Computed values

r²SCAN and r²SCAN+rVV10 gives C₉H₇BrCuN₃O₂ (space group #2) a static dielectric constant ε_0 of 4.9. r²SCAN predicts that AgHgPSe₄ (space group #7) has a static dielectric constant ε_0 of 14.4. r²SCAN gives BaLa₂ZnS₅ (space group #140) a static dielectric constant ε_0 of 21.1. GGA-PBEsol predicts that LiGaI4 (space group I-4) (remark: doubtful: it relaxed to a cell whose proportions differ from the given one's by over 8%) has a static dielectric constant ε_0 of 5.6. r²SCAN predicts that Zn₃AsCl₂I (space group #6) has a static dielectric constant ε_0 of 9.0. r²SCAN and HSE06 predicts that Sr₇Ir₄O₁₉ (space group #2) has a static dielectric constant ε_0 of 20.7. GGA-PBEsol gives AgTlSnF₆ (space group #149) a static dielectric constant ε_0 of 8.1. GGA-PBEsol predicts that BaLa₂O₄ (space group #227) has a static dielectric constant ε_0 of 18.5. GGA-PBEsol predicts that LuGaB₂O₆ (space group #148) has a static dielectric constant ε_0 of 12.2. DFT-LDA gives CsRbCa₂Sb₂ (space group #99) a static dielectric constant ε_0 of 11.4. r²SCAN predicts that CuAuS (space group #63) has a static dielectric constant ε_0 of 12.7. GGA-PBEsol predicts that CsAlS₂ (space group #15) has a static dielectric constant ε_0 of 7.9. r²SCAN gives Ba3Sr3AsP2Br3 (space group Cm) a static dielectric constant ε_0 of 12.2. r²SCAN gives Cu₂Ga₂TeS₃ (space group #5) a static dielectric constant ε_0 of 11.1. r²SCAN predicts that glaserite-type rubidium lutetium double phosphate (remark: has imaginary modes) has a static dielectric constant ε_0 of 10.6. r²SCAN gives B3Sb2P (space group Cmc21) a static dielectric constant ε_0 of 11.0. r²SCAN and r²SCAN+rVV10 predicts that Li₂C₆H₄O₈S₂·2H₂O (space group #2) has a static dielectric constant ε_0 of 4.5. r²SCAN gives NaAlP2S6 (space group Fdd2) a static dielectric constant ε_0 of 7.0. GGA-PBEsol predicts that AuSiAs (space group #160) (-1.5% uniaxial strain along [11-20]) (remark: doubtful) has a static dielectric constant ε_0 of 14.5. r²SCAN predicts that Li2O (space group Fm-3m) (+2.4% biaxial strain in the (110) plane) has a static dielectric constant ε_0 of 7.6. Experimentally, unstrained Li2O (Fm-3m) has a static permittivity of 6 (at 7-15 GHz, before irradiation, microwave cavity perturbation). GGA-PBEsol gives MgHgBeS₃ (space group #156) (remark: doubtful) a static dielectric constant ε_0 of 11.7. r²SCAN+rVV10 and HSE06 predicts that VP2S6 (space group P1) has a static dielectric constant ε_0 of 16.0. r²SCAN and HSE06 predicts that CuVO₃F (space group #2) has a static dielectric constant ε_0 of 21.1. r²SCAN predicts that barium zinc pyrophosphate (BaZnP₂O₇) (space group #2) has a static dielectric constant ε_0 of 8.8. r²SCAN+D3(BJ) gives CsRbK2OI2 (space group I4mm) a static dielectric constant ε_0 of 6.1. r²SCAN gives Zr₂(AsO₄)₂(SO₄) (space group #9) a static dielectric constant ε_0 of 8.8. GGA-PBEsol gives Li₄BaAs₂ (space group #166) (remark: doubtful) a static dielectric constant ε_0 of 20.1. GGA-PBEsol predicts that Cd₂Zn₃S₂Se₃ (space group #44) (remark: doubtful) has a static dielectric constant ε_0 of 10.4. r²SCAN predicts that magnesium tungstate (MgWO₄) (space group #13) has a static dielectric constant ε_0 of 10.5. When MgWO4 (P2/c) is measured, the static permittivity is 18 (298 K, component eps11, 5-500 kHz). r²SCAN+U predicts that Ni(SeO₃)₂ (space group #14) has a static dielectric constant ε_0 of 10.2. r²SCAN gives CdMgSSe (space group #156) a static dielectric constant ε_0 of 7.8. r²SCAN gives open-framework Si (Si24) (space group Cmcm) a static dielectric constant ε_0 of 11.5. When Si (diamond, Fd-3m) is measured, the static permittivity is 12.